Simulation summary

When lithium europium oxide (LiEu3O4) (Pnma) is calculated with r2SCAN, the magnetic moment per atom is 2.5 μB/atom.
We ran r²SCAN+rVV10 on Ta5VPtSb (Pmm2) and found that its magnetic moment per atom is 0.3 μB/atom.
We ran r²SCAN+U on Bi2Ti2O7 (P212121) and found that its magnetic moment per atom is 0.0 μB/atom.
We ran r²SCAN+rVV10 on Ti2Pd2Pt intermetallic (Cmcm) and found that its magnetic moment per atom is 0.0 μB/atom.
When Ta4NiAl intermetallic (P4/nbm) is calculated with r2SCAN, the magnetic moment per atom is 0.0 μB/atom.
We ran r2SCAN on Ba2MgPuO6 (Fm-3m) and found that its magnetic moment per atom is 0.0 μB/atom.
We ran r²SCAN+rVV10 on BaAuBi (P-6m2) and found that its magnetic moment per atom is 0.0 μB/atom.
When Sc6Fe2Pb intermetallic (Immm) is calculated with r2SCAN, the magnetic moment per atom is 0.2 μB/atom.
We ran r2SCAN on ScFe2Al10 intermetallic (Cmcm) and found that its magnetic moment per atom is 0.0 μB/atom.
When hafnium titanium vanadium telluride (HfTiVTe6) (P3m1) is calculated with LDA, the magnetic moment per atom is 0.1 μB/atom.
When Mn3Ni9Ga4 intermetallic (P4/mmm) is calculated with r2SCAN, the magnetic moment per atom is 1.0 μB/atom.
When Ga4HgSb4Te (R3m) is calculated with r²SCANh, the magnetic moment per atom is 0.0 μB/atom.
We ran r²SCAN+rVV10 on the (110) face of FePd8 intermetallic (I4/mmm) (thickness t = 11.6 Å) and found that its magnetic moment per atom is 0.7 μB/atom.
We ran r2SCAN on scandium cobalt silicide (ScCoSi) (Pnma) and found that its magnetic moment per atom is 0.0 μB/atom.
When thallium calcium manganese bromide (TlCaMnBr6) (P-3) is calculated with r²SCAN+U+rVV10, the magnetic moment per atom is 0.0 μB/atom.
When Ni6SiS2 (I4mm) is calculated with r2SCAN, the magnetic moment per atom is 0.0 μB/atom.